Crystal, Space group, System, Functional, Result
Ag2Pt2O7, Fd-3m, -, r²SCAN, DOS at the Fermi level 0.28 per eV per atom
ZnAlPS, R3m, compare: mixture, GGA-PBEsol, electronic band gap from the PBE functional revised for solids (PBEsol) 1.97 eV
YC, C2/m, -, r2SCAN+rVV10, center-to-center distance between adjacent layers in the bulk 6.06 Å; closest interlayer contact distance 3.85 Å
cubic antiperovskite Ca3SbN, -, at 600 K, r²SCAN, phonon thermal conductivity 3.1 W/(m K); phonon thermal conductivity of the isotopically pure crystal 3.2 W/(m K); lattice thermal conductivity of a polycrystal with 100 nm grains 2.6 W/(m K); lattice thermal diffusivity αL 1.8 mm²/s; CV per unit volume 1.77 MJ/(m³ K); heat-capacity-weighted relative anharmonic linewidth (% of phonon frequency) 4.1